Calculated properties

With PET-MAD-S 1.6 (machine-learned potential), we obtain for TaMoC₂ [#123] a conventional cell volume of 42.94 Å³ and a number of formula units Z of 1.
Calculations on CoCu₂Al₄ [#65] with PBEsol yield a unit cell volume of 189.1 Å³ and a number of formula units Z of 2.
Calculations on ScZn2Ga [Cm] with r²SCAN yield a volume of the conventional unit cell of 672.0 Å³ and a number of formula units Z of 10.
Calculations on yttrium hexaboride (YB₆) [#221] with PBE yield a unit-cell volume of 68.81 Å³ and a number of formula units Z of 1.
Calculations on BeAg₂SnTeSe₃ [#1] with r²SCAN yield a volume of the unit cell (Z = 1) of 207.1 Å³.
With PBE+D3(BJ), we obtain for yttrium trichloride (YCl₃) [#12] a cell volume of 478.2 Å³ and a number of formula units Z of 4.
Calculations on Ca5Pt2 [C2/c] with r²SCAN yield a volume of the unit cell of 810.3 Å³ and a number of formula units Z of 4.
With PBEsol, we obtain for FeCo2Pt3 [Cm] a volume of the unit cell of 158.8 Å³ and a number of atoms in the cell of 12.